First-principles data

formula; space group; method; result
Ge2Sn; I-4m2; SevenNet-0 (machine-learned potential); "volume of the unit cell (12 atoms) 334.5 Å³; volume per atom 27.87 Å³"
rhombohedral Rh2Sm3; R-3; PBE; volume of the unit cell (hexagonal axes, 45 atoms) 1116 Å³
Y2Zn2NiPtGe4; C222; r²SCAN+rVV10; "unit cell volume (20 atoms) 343.2 Å³; volume per atom 17.16 Å³"
CaO; -; PBEsol; cell volume V (8 atoms) 108.3 Å³
monoclinic Al6HfZn3Zr2; C2/m; PBEsol; conventional cell volume (24 atoms) 392.5 Å³
monoclinic Cl6Pb2Pd; P2_1/c; CHGNet 0.3.0 (machine-learned potential); "unit cell volume (18 atoms) 496.4 Å³; volume per atom 27.58 Å³"
orthorhombic AlF4Na; Pnc2; r2SCAN; "unit-cell volume 137.0 Å³; number of formula units Z 2; volume per atom 11.42 Å³"
hexagonal Au2Ga2In; P6_3/mmc; r2SCAN; volume of the conventional unit cell (Z = 2) 202.2 Å³
monoclinic C4H9PO4Se; Pc; MACE-MPA-0+D3(BJ) (machine-learned potential); "unit cell volume 447.9 Å³; number of atoms in the cell 38"
orthorhombic NbOS; Cmmm; PBE; "unit-cell volume 187.7 Å³; number of atoms in the cell 12; volume per atom 15.64 Å³"
rhombohedral CGa13N; R3m; PBEsol; conventional cell volume (hexagonal axes, 45 atoms) 858.0 Å³
potarite (HgPd); P4/mmm; MACE-MPA-0 (machine-learned potential); "unit-cell volume 36.07 Å³; number of atoms in the cell 2; volume per atom 18.04 Å³"